According to r²SCAN, CaCsH₂F in P4/mmm, no. 123 has a cell volume of 95.08 Å³ and a number of atoms in the cell of 5.
At the rev-vdW-DF2 level, 1T'-MoTe₂ shows a unit cell volume of 306.0 Å³ and a number of formula units Z of 4.
At the r²SCAN level, MgAgSb in F-43m shows a cell volume V (12 atoms) of 276.1 Å³ and a volume per atom of 23.01 Å³.
At the r²SCAN level, MnSr₂SbO₆ in C2/m, no. 12 shows a volume of the unit cell (Z = 2) of 250.0 Å³.
At the r2SCAN+rVV10 level, MoTaSe₂S₂ in P6̄m2, no. 187 shows a unit cell volume (Z = 1) of 120.7 Å³.
At the HSE level, TaMg₄O₅ in I4/m, no. 87 shows a cell volume of 197.0 Å³ and a number of formula units Z of 2.
At the GGA-PBEsol level, AlBN₂ in R3m, no. 160 shows a volume of the conventional unit cell (hexagonal axes) of 98.36 Å³ and a number of formula units Z of 3.
According to PET-OMat-S (machine-learned potential), L10 IrV has a unit-cell volume of 27.81 Å³, a number of formula units Z of 1 and a volume per atom of 13.91 Å³.
According to GGA-PBEsol, InAu₅ in P6̄2m, no. 189 has a unit-cell volume (6 atoms) of 105.3 Å³ and a volume per atom of 17.55 Å³.
At the HSE level, BiIn₂NaI₆ in R3, no. 146 shows a volume of the conventional unit cell (hexagonal axes, 30 atoms) of 1348 Å³ and a volume per atom of 44.93 Å³.
According to r2SCAN+rVV10, Pb₂TlKS₃ in P2₁/m, no. 11 has a cell volume (Z = 2) of 405.0 Å³.
At the WC level, AlGaLa in P6̄m2, no. 187 shows a conventional cell volume of 71.93 Å³ and a number of formula units Z of 1.